InNbMoO7 (P21/m) by r2SCAN+rVV10 => cell volume 254.0 Å³, number of formula units Z 2
CsK2Ni2O4 (Cmcm) by PBE+U => cell volume (36 atoms) 633.6 Å³
AsPTa₂ (Imm2) by DFT-PBEsol => cell volume 130.0 Å³, number of formula units Z 2, volume per atom 16.24 Å³
Na3MoRh2As3 (P21/m) by DFT-PBEsol => cell volume (Z = 2) 343.8 Å³
AlIn₂Zr (I4/mmm) by TPSS => cell volume 163.9 Å³, number of formula units Z 2
SSeTlYb (R3m) by DFT-PBE (remark: doubtful) => cell volume (hexagonal axes) 313.8 Å³, number of formula units Z 3, volume per atom 26.15 Å³
GaN₂Sc (R3m) by DFT-PBEsol => cell volume (hexagonal axes) 153.9 Å³, number of formula units Z 3, volume per atom 12.83 Å³
BaBC7 (Amm2) by DFT-r2SCAN => cell volume (Z = 2) 235.6 Å³, volume per atom 13.09 Å³